DFT results

| compound | space group | method | bulk modulus B [GPa] |
|---|---|---|---|
| H$_{6}$Mg$_{2}$Os | Fm$\bar{3}$m, no. 225 | r2SCAN | 84 |